HSEsol predicts that Cu2AuSbS4 (I-42m) has a K0 of 79 GPa. r²SCAN predicts that intermetallic BaAg2Sn2 (I4/mmm) has a maximum ρλ over the transport axes of 19.1 ×10⁻¹⁶ Ω m². r²SCAN gives Ti5FeIr6 (Immm) a magnitude of the spin contribution to the iron magnetic moment in the presence of SOC of 2.94 μ_B and a net spin moment with SOC of 1.95 μB per formula unit. r²SCAN predicts that intermetallic Mg5Pd4Au (P4/mmm) has an imaginary part of the dielectric constant due to interband transitions at 0.5 eV of 99, an imaginary part of the dielectric constant due to interband transitions at 0.75 eV of 42, an imaginary part of the dielectric constant due to interband transitions at 1 eV of 19, an imaginary part of the dielectric constant due to interband transitions at 1.25 eV of 11, an imaginary part of the dielectric constant due to interband transitions at 1.5 eV of 7.1 and an imaginary part of the dielectric constant due to interband transitions at 2 eV of 6.8. r²SCAN+rVV10 with HSE06 band edges gives P-4m2 Si3Ge(112) [diamond structure (110)] on I-42d ZnGeAs2(110) (remark: not checked against measurements) a ΔEv (film relative to the substrate) of -0.10 eV and a ΔEc (film relative to the substrate) of -0.29 eV. HSE06 gives Nb2CrCN2 (I4/mmm) a density of electronic states g(E) within roughly 0.2 eV on either side of the Fermi level of 0.316 states/eV per atom, a spin polarisation near the Fermi level of 18.68 % and a maximum spin magnetic moment on a single atom of 2.519 μ_B. r²SCAN gives intermetallic La5CoAl2 (Pbam) (remark: metallic, and in good metals electrons carry most of the heat) a B/G ratio of 2.85, a compressional wave velocity of 3.22 km/s, a vt of 1.58 km/s, an average speed of sound of 1.77 km/s, a θ_Debye of 170 K and a minimum lattice thermal conductivity κ_min of 0.37 W/m·K. r²SCAN predicts that intermetallic MnAgAu (I4mm) has a volume per atom of 16.7 Å³ per atom. r²SCAN+rVV10 gives Y8Ge3AsTe4 (R-3m) an average partial charge on yttrium by Bader partitioning of 1.74 e, an average partial charge on germanium by Bader partitioning of -2.12 e, an average partial charge on arsenic by Bader partitioning of -1.92 e and an average partial charge on tellurium by Bader partitioning of -1.41 e. r²SCAN gives intermetallic MnFe (Cm) a plasma frequency of 2.60 eV, a r.m.s. Fermi speed of 2.23 ×10⁵ m/s, a resistivity–mean free path product (ρλ) of 17.5 ×10⁻¹⁶ Ω m², a minimum unscreened plasma frequency of 1.00 eV, a max. plasma freq. of 3.28 eV and a resistivity scaling figure of merit ρλ for the best axis of 11.2 ×10⁻¹⁶ Ω m². r²SCAN gives Nb4GaC3 (niobium gallium carbide) (P63/mmc) a plasma frequency along the a axis of 3.8 eV and a Drude plasma energy ħω_p in the c direction of 2.7 eV. r²SCAN gives Ca2AgRuO6 (R3) (at 300 K) a κL along a of 3.7 W/m·K, a lattice thermal conductivity along [010] of 3.7 W/m·K and a phonon thermal conductivity parallel to c of 3.3 W/m·K.